An atomically thin sheet of HfZrS2Te2 (P2/m, No. 10) (1 layer) was studied in MACE-MPA-0+D3(BJ) (machine-learned potential), where its cleavage energy equals 0.37 J/m2.
Within HSE06+D3, an atomically thin sheet of ScTaS4 (P2/m, No. 10) (3 layers) is found to have a cleavage energy of 0.28 J/m2.
An atomically thin sheet of Th2S2SeH2 (R-3m, No. 166) (1 layer) was studied in PET-OMat-S+D3(BJ) (machine-learned potential), where its cleavage energy equals 0.36 J/m2.
A sheet of NbF4 (I4/mmm) (2 layers) was studied in r2SCAN+rVV10, where its cleavage energy equals 0.48 J/m2.